Simulation summary

Task: estimate the r2SCAN+rVV10 result for an ultrathin sheet of ReLi2Br6 (P-31m, trigonal) (1-layer) (remark: not the ground state).
Answer: cleaving energy 0.19 J/m^2

Task: estimate the DFT-LDA result for an ultrathin sheet of ordered WSe1.5Te0.5 (P2/m, monoclinic) (1-layer).
Answer: cleaving energy 0.32 J/m^2